Simulation summary

C₂₂H₁₄F₂ in P1̄, No. 2
functional: r2SCAN+rVV10 shifted to the HSE06 gap
onset of direct absorption at 1 per μm: 3.85 eV
calculated onset above band gap: 0.07 eV
onset of direct absorption at 10 per μm: 3.87 eV
direct absorption at 589 nm: 0.00 per μm
efficiency of an ideal solar cell 0.5 μm thick by direct absorption: 0.2 %

SrCd₃Cl₈ in R3̄m, No. 166
functional: r2SCAN+rVV10 shifted to the HSE06 gap
onset of direct absorption at 1 per μm: 5.00 eV
calculated onset above band gap: 0.18 eV
onset of direct absorption at 10 per μm: 5.85 eV
direct absorption at 589 nm: 0.00 per μm
efficiency of an ideal solar cell 0.5 μm thick by direct absorption: 0.0 %

Na₂TlAg₃Br₆ in C2/m, No. 12
functional: r2SCAN+rVV10 shifted to the HSE06 gap
onset of direct absorption at 1 per μm: 3.71 eV
calculated onset above band gap: 0.65 eV
onset of direct absorption at 10 per μm: 4.13 eV
direct absorption at 589 nm: 0.00 per μm
efficiency of an ideal solar cell 0.5 μm thick by direct absorption: 0.4 %

ZnCoF₆ in P3̄1c, No. 163
functional: r2SCAN+U shifted to the HSE06 gap
onset of direct absorption at 1 per μm: 3.82 eV
calculated onset above band gap: 0.23 eV
onset of direct absorption at 10 per μm: 3.98 eV
direct absorption at 589 nm: 0.00 per μm
efficiency of an ideal solar cell 0.5 μm thick by direct absorption: 0.4 %